DFT results

* InSbSe3 [Cmc2_1, no. 36]: r2SCAN+D4 volume of the unit cell 539.0 Å³, number of formula units Z 4
* Ni3Te2 [P2_1/m, no. 11]: MACE-MPA-0 (machine-learned potential) volume of the unit cell (10 atoms) 174.9 Å³
* YCu3S3 [Pnma, no. 62]: DFT (r2SCAN) volume of the unit cell 481.3 Å³, number of atoms in the cell 28, volume per atom 17.19 Å³
* LiLuSTe [P3m1, no. 156]: hybrid DFT (HSE06) volume of the unit cell (4 atoms) 102.5 Å³
* Sr2P2Se6 [P2_1/c, no. 14]: DFT (r2SCAN) volume of the unit cell 548.4 Å³, number of atoms in the cell 20
* Sr3PdAs4 [Immm]: DFT (r2SCAN) volume of the unit cell (Z = 2) 436.3 Å³, volume per atom 27.27 Å³
* V3Ag [Pm-3n, no. 223]: hybrid DFT (HSE06) (remark: doubtful) volume of the unit cell (8 atoms) 113.5 Å³, volume per atom 14.18 Å³
* Sr5Ti2N6 [C2/c, no. 15]: hybrid DFT (HSE06) volume of the unit cell (Z = 4) 956.3 Å³, volume per atom 18.39 Å³